First-principles data

[DFT (r2SCAN)] Sr3AuGa3Ge2 (P-62m): real part ε_1 of the complex permittivity for 633 nm light = -3.8, imaginary dielectric function ε_2(633 nm) = 33
[DFT (r2SCAN)] YPdPtSn (F-43m): real part ε_1 of the complex permittivity for 633 nm light = -11, imaginary dielectric function ε_2(633 nm) = 10
[DFT (r2SCAN)] Nb4RuIr3 (Pmmm): real part ε_1 of the complex permittivity for 633 nm light = 16, imaginary dielectric function ε_2(633 nm) = 28
[r2SCAN+rVV10] AuSn3Se2 (I4/mmm): real part ε_1 of the complex permittivity for 633 nm light = -8.0, imaginary dielectric function ε_2(633 nm) = 30
[DFT (r2SCAN)] CeZnGe (P63/mmc): real part ε_1 of the complex permittivity for 633 nm light = 6.5, imaginary dielectric function ε_2(633 nm) = 22
[DFT (r2SCAN)] IrCu2Ga8 (C2/m): real part ε_1 of the complex permittivity for 633 nm light = -8.2, imaginary dielectric function ε_2(633 nm) = 29
[DFT (r2SCAN)] BaLaCuSi3 (Fmmm): real part ε_1 of the complex permittivity for 633 nm light = 7.6, imaginary dielectric function ε_2(633 nm) = 16
[DFT (r2SCAN)] WCr (Pm-3m): real part ε_1 of the complex permittivity for 633 nm light = 6.3, imaginary dielectric function ε_2(633 nm) = 29
[DFT (r2SCAN)] HfAgIn2 (P4/mmm): real part ε_1 of the complex permittivity for 633 nm light = 3.9, imaginary dielectric function ε_2(633 nm) = 30
[DFT (r2SCAN)] LaMgPtZn2 (Imm2): real part ε_1 of the complex permittivity for 633 nm light = -8.0, imaginary dielectric function ε_2(633 nm) = 13
[r2SCAN+rVV10] BaSrRh2Ge2 (P4mm): real part ε_1 of the complex permittivity for 633 nm light = -1.3, imaginary dielectric function ε_2(633 nm) = 13
[DFT (r2SCAN)] Pd6BiSb2 (P-62m): real part ε_1 of the complex permittivity for 633 nm light = -3.7, imaginary dielectric function ε_2(633 nm) = 17
[DFT (r2SCAN)] Mg2In2Sn (C2/c): real part ε_1 of the complex permittivity for 633 nm light = -22, imaginary dielectric function ε_2(633 nm) = 15
[DFT (r2SCAN)] Mg3RhAu2In3 (P-62m): real part ε_1 of the complex permittivity for 633 nm light = -12, imaginary dielectric function ε_2(633 nm) = 15
[DFT (r2SCAN)] TiFeCo2Ir2Ga2 (P-4m2): real part ε_1 of the complex permittivity for 633 nm light = 21, imaginary dielectric function ε_2(633 nm) = 25
[DFT (r2SCAN)] ScRu6Al5 (Immm): real part ε_1 of the complex permittivity for 633 nm light = -3.2, imaginary dielectric function ε_2(633 nm) = 5.6
[DFT (r2SCAN)] Mo2FePt (P4/mmm): real part ε_1 of the complex permittivity for 633 nm light = -3.1, imaginary dielectric function ε_2(633 nm) = 38
[DFT (r2SCAN)] Laves phase U2Fe3Ge (P63/mmc): real part ε_1 of the complex permittivity for 633 nm light = -2.8, imaginary dielectric function ε_2(633 nm) = 30
[DFT (r2SCAN)] PdAg4Au (C2/m): real part ε_1 of the complex permittivity for 633 nm light = -9.3, imaginary dielectric function ε_2(633 nm) = 9.2
[DFT (r2SCAN)] Sc4ZrNi5 (P4/mmm): real part ε_1 of the complex permittivity for 633 nm light = 0.76, imaginary dielectric function ε_2(633 nm) = 8.5
[DFT (r2SCAN)] MgNb3Ru4 (I4/mmm): real part ε_1 of the complex permittivity for 633 nm light = 20, imaginary dielectric function ε_2(633 nm) = 35
[DFT (r2SCAN)] Ca3AuGa3Sn2 (P-62m): real part ε_1 of the complex permittivity for 633 nm light = -2.7, imaginary dielectric function ε_2(633 nm) = 34
[r2SCAN+rVV10] La8Bi4SbTe3 (R-3m): real part ε_1 of the complex permittivity for 633 nm light = 10, imaginary dielectric function ε_2(633 nm) = 7.5
[DFT (r2SCAN)] Pd2SnBi (Pbcm): real part ε_1 of the complex permittivity for 633 nm light = -17, imaginary dielectric function ε_2(633 nm) = 13